MgPdCu4 [F-43m] by r²SCAN → avg. Bader vol. (Mg) 5.6 Å³, avg. Bader vol. (Pd) 19.8 Å³, avg. Bader vol. (Cu) 13.4 Å³
ZrIrP [Pnma] by r²SCAN → avg. Bader vol. (Zr) 12.7 Å³, avg. Bader vol. (Ir) 18.3 Å³, avg. Bader vol. (P) 15.2 Å³
Ca₂Ir₂ZnIn₃ [Cm] by r²SCAN → avg. Bader vol. (Ca) 14.1 Å³, avg. Bader vol. (Ir) 27.4 Å³, avg. Bader vol. (Zn) 18.2 Å³, avg. Bader vol. (In) 23.7 Å³
Rb2AsO3F [Pnma] by r²SCAN → avg. Bader vol. (Rb) 26.7 Å³, avg. Bader vol. (As) 8.5 Å³, avg. Bader vol. (O) 19.5 Å³, avg. Bader vol. (F) 17.5 Å³
CaPdPtAl₂ [P4/nmm] by r²SCAN → avg. Bader vol. (Ca) 13.7 Å³, avg. Bader vol. (Pd) 26.4 Å³, avg. Bader vol. (Pt) 37.5 Å³, avg. Bader vol. (Al) 8.1 Å³
Sc7Au2S2 [Imm2] by r²SCAN → avg. Bader vol. (Sc) 13.4 Å³, avg. Bader vol. (Au) 37.2 Å³, avg. Bader vol. (S) 26.5 Å³
HfAl₂ [I4₁/amd] by r²SCAN → avg. Bader vol. (Hf) 17.1 Å³, avg. Bader vol. (Al) 17.6 Å³
AcAsS₃ [Pna2₁] by r2SCAN+rVV10 → avg. Bader vol. (Ac) 24.4 Å³, avg. Bader vol. (As) 16.4 Å³, avg. Bader vol. (S) 27.5 Å³
Cr2AsTe6 [P-31m] by r2SCAN+rVV10 → avg. Bader vol. (Cr) 12.2 Å³, avg. Bader vol. (As) 21.1 Å³, avg. Bader vol. (Te) 32.0 Å³
Pd₃In₂Ga₂ [Immm] by r²SCAN → avg. Bader vol. (Pd) 18.6 Å³, avg. Bader vol. (In) 18.4 Å³, avg. Bader vol. (Ga) 15.4 Å³
C₈H₆O₆Pb [P-1] by r2SCAN+rVV10 → avg. Bader vol. (Pb) 21.8 Å³, avg. Bader vol. (H) 3.4 Å³, avg. Bader vol. (C) 8.2 Å³, avg. Bader vol. (O) 15.8 Å³
HfTaSnC [P-3m1] by r²SCAN → avg. Bader vol. (Hf) 13.6 Å³, avg. Bader vol. (Ta) 14.0 Å³, avg. Bader vol. (Sn) 25.4 Å³, avg. Bader vol. (C) 12.8 Å³
CsTaN₂ [I-42d] by r²SCAN → avg. Bader vol. (Cs) 33.7 Å³, avg. Bader vol. (Ta) 12.3 Å³, avg. Bader vol. (N) 19.6 Å³
SrAgSn₂ [Cmcm] by r²SCAN → avg. Bader vol. (Sr) 21.3 Å³, avg. Bader vol. (Ag) 25.1 Å³, avg. Bader vol. (Sn) 32.6 Å³
LiBiMnF₆ [P-31c] by r2SCAN+U → avg. Bader vol. (Li) 2.9 Å³, avg. Bader vol. (Bi) 17.6 Å³, avg. Bader vol. (Mn) 9.8 Å³, avg. Bader vol. (F) 15.1 Å³
Ca₂HoSbO₆ [R3] by r²SCAN → avg. Bader vol. (Ca) 12.2 Å³, avg. Bader vol. (Ho) 12.8 Å³, avg. Bader vol. (Sb) 9.0 Å³, avg. Bader vol. (O) 14.5 Å³
Fr2Te5 [C2/m] by r2SCAN+rVV10 → avg. Bader vol. (Fr) 43.8 Å³, avg. Bader vol. (Te) 42.9 Å³
CuBi [Pmma] by r2SCAN+rVV10 → avg. Bader vol. (Cu) 13.1 Å³, avg. Bader vol. (Bi) 30.2 Å³
CsK₂TcBr₈ [P2/m] by r2SCAN+rVV10 → avg. Bader vol. (Cs) 38.6 Å³, avg. Bader vol. (K) 20.6 Å³, avg. Bader vol. (Tc) 13.8 Å³, avg. Bader vol. (Br) 35.9 Å³
La₆RuRhPt₂ [R3] by r²SCAN → avg. Bader vol. (La) 28.2 Å³, avg. Bader vol. (Ru) 32.7 Å³, avg. Bader vol. (Rh) 32.7 Å³, avg. Bader vol. (Pt) 34.8 Å³
LaIn [Pmma] by r²SCAN → avg. Bader vol. (La) 26.0 Å³, avg. Bader vol. (In) 34.2 Å³
Ti3TaC2N2 [R-3m] by r²SCAN → avg. Bader vol. (Ti) 7.8 Å³, avg. Bader vol. (Ta) 10.4 Å³, avg. Bader vol. (C) 11.7 Å³, avg. Bader vol. (N) 11.7 Å³
SrLaFeRuO6 [Pc] by r2SCAN+U → avg. Bader vol. (Sr) 15.3 Å³, avg. Bader vol. (La) 17.5 Å³, avg. Bader vol. (Fe) 7.4 Å³, avg. Bader vol. (Ru) 10.4 Å³, avg. Bader vol. (O) 11.9 Å³
CaAg₂BiSb [P4/nmm] by r2SCAN+rVV10 → avg. Bader vol. (Ca) 16.7 Å³, avg. Bader vol. (Ag) 24.0 Å³, avg. Bader vol. (Bi) 32.0 Å³, avg. Bader vol. (Sb) 33.1 Å³